Calculated properties

## Mn3VS8 (space group P63mc)
r²SCAN results
calculated energy gap for the semiconducting spin direction: 0.63 eV

## lithium manganese neptunium sulfide Li₃Mn₂NpS₆ (space group #12)
r²SCAN results
calculated energy gap for the semiconducting spin direction: 2.53 eV

## cesium copper americium selenide CsCuAm₂Se₄ (space group #63)
r2SCAN+rVV10 results
calculated energy gap for the semiconducting spin direction: 2.19 eV

## VAt₂Cl (space group #63)
r2SCAN+rVV10 results
calculated energy gap for the semiconducting spin direction: 1.35 eV

## Na2U2HfSe6 (space group C2/m)
r2SCAN+rVV10 results
calculated energy gap for the semiconducting spin direction: 2.32 eV

## rubidium indium neptunium oxide Rb₂InNp₃O₁₂ (space group #12)
r²SCAN results
calculated energy gap for the semiconducting spin direction: 1.36 eV

## cobalt titanium telluride CoTi₂Te₄ (space group #12)
r²SCAN results
calculated energy gap for the semiconducting spin direction: 0.24 eV